First-principles data

| formula | symmetry | theory | result |
|---|---|---|---|
| YRhPdAu | Pmmm | r2SCAN | unscreened plasma energy of the conduction electrons 4.48 eV; smallest principal Drude plasma energy ħω_p 4.12 eV; lowest plasmon energy 12.17 eV; solar-weighted absorptance of an optically thick sample 47 %; daylight transmission at 10 nm thickness 18 %; hyperbolic bandwidth 0.00 eV |
| Ta4RhC2 | Cmcm | r2SCAN | unscreened plasma energy of the conduction electrons 3.52 eV; smallest principal Drude plasma energy ħω_p 2.63 eV; lowest plasmon energy 21.98 eV; solar-weighted absorptance of an optically thick sample 41 %; daylight transmission at 10 nm thickness 22 %; hyperbolic bandwidth 0.00 eV |
| ZnAu$_6$Hf$_2$ | C2/m, #12 | r2SCAN | unscreened plasma energy of the conduction electrons 3.99 eV; smallest principal Drude plasma energy ħω_p 3.25 eV; lowest plasmon energy 11.88 eV; solar-weighted absorptance of an optically thick sample 46 %; daylight transmission at 10 nm thickness 26 %; hyperbolic bandwidth 0.00 eV |
| RhV$_3$Hf$_2$ | R$\bar{3}$m, #166 | r2SCAN | unscreened plasma energy of the conduction electrons 2.96 eV; smallest principal Drude plasma energy ħω_p 2.81 eV; lowest plasmon energy 9.11 eV; negative of the ratio of the real to the imaginary part of the permittivity at 633 nm 0.37; solar-weighted absorptance of an optically thick sample 36 %; daylight transmission at 10 nm thickness 17 % |